KH7C3O3 in C2/m
functional: r²SCAN+rVV10
m$_{dh}$*: 3.0 m_e
effective density of states for holes at T = 300 K: 1.3e+20 per cm³
valence-band separation E$_{v1}$ − E$_{v2}$: 0.03 eV

KRe2O4F7 in P2/c
functional: r²SCAN+rVV10
m$_{dh}$*: 9.2 m_e
effective density of states for holes at T = 300 K: 7e+20 per cm³
valence-band separation E$_{v1}$ − E$_{v2}$: 0.00 eV

MnSe$_5$ in P2/m
functional: r²SCAN+rVV10
m$_{dh}$*: 2.7 m_e
effective density of states for holes at T = 300 K: 1.1e+20 per cm³
valence-band separation E$_{v1}$ − E$_{v2}$ within the VBM spin channel: 0.00 eV

GeN$_2$Br$_2$ in C2/m
functional: r²SCAN+rVV10
m$_{dh}$*: 8.9 m_e
effective density of states for holes at T = 300 K: 6.7e+20 per cm³
valence-band separation E$_{v1}$ − E$_{v2}$: 1.34 eV

BiIn$_2$GaS$_6$ in P2$_1$/m
functional: r²SCAN+rVV10
m$_{dh}$*: 4.4 m_e
effective density of states for holes at T = 300 K: 2.3e+20 per cm³
valence-band separation E$_{v1}$ − E$_{v2}$: 0.06 eV

TbBiCl$_6$ in C2
functional: r²SCAN+rVV10
m$_{dh}$*: 6.2 m_e
effective density of states for holes at T = 300 K: 3.9e+20 per cm³
valence-band separation E$_{v1}$ − E$_{v2}$: 0.43 eV

Mn$_3$Sb$_2$O$_4$I$_4$ in Cmce
functional: r²SCAN+U+rVV10
m$_{dh}$*: 5.6 m_e
effective density of states for holes at T = 300 K: 3.3e+20 per cm³
valence-band separation E$_{v1}$ − E$_{v2}$ within the VBM spin channel: 0.27 eV

SnTeS$_4$ in C2/m
functional: r²SCAN+rVV10
m$_{dh}$*: 1.2 m_e
effective density of states for holes at T = 300 K: 3.3e+19 per cm³
valence-band separation E$_{v1}$ − E$_{v2}$: 0.91 eV

KYI$_4$ in C2/m
functional: r²SCAN+rVV10
m$_{dh}$*: 2.2 m_e
effective density of states for holes at T = 300 K: 8.2e+19 per cm³
valence-band separation E$_{v1}$ − E$_{v2}$: 0.05 eV

ErBiI6 in C2
functional: r²SCAN+rVV10
m$_{dh}$*: 4.1 m_e
effective density of states for holes at T = 300 K: 2.1e+20 per cm³
valence-band separation E$_{v1}$ − E$_{v2}$: 0.02 eV

AgCl$_4$F in C2/c
functional: r²SCAN+rVV10
m$_{dh}$*: 3.1 m_e
effective density of states for holes at T = 300 K: 1.3e+20 per cm³
valence-band separation E$_{v1}$ − E$_{v2}$: 0.04 eV

ScUSe$_4$ in P2/m
functional: r²SCAN+rVV10
m$_{dh}$*: 1.5 m_e
effective density of states for holes at T = 300 K: 4.7e+19 per cm³
valence-band separation E$_{v1}$ − E$_{v2}$ within the VBM spin channel: 0.16 eV

VOF3 in Pna21
functional: r²SCAN+rVV10
m$_{dh}$*: 28 m_e
effective density of states for holes at T = 300 K: 3.8e+21 per cm³
valence-band separation E$_{v1}$ − E$_{v2}$: 0.00 eV

PtGe$_2$Te$_2$S$_2$ in C2/m
functional: r²SCAN+rVV10
m$_{dh}$*: 1.1 m_e
effective density of states for holes at T = 300 K: 3.1e+19 per cm³
valence-band separation E$_{v1}$ − E$_{v2}$: 0.29 eV

SiSe in Imma
functional: r²SCAN+rVV10
m$_{dh}$*: 0.80 m_e
effective density of states for holes at T = 300 K: 1.8e+19 per cm³
valence-band separation E$_{v1}$ − E$_{v2}$: 2.16 eV

monoclinic C₂H₃AgN₆O₂ in P2₁/c
functional: r²SCAN+rVV10
m$_{dh}$*: 13 m_e
effective density of states for holes at T = 300 K: 1.2e+21 per cm³
valence-band separation E$_{v1}$ − E$_{v2}$: 0.00 eV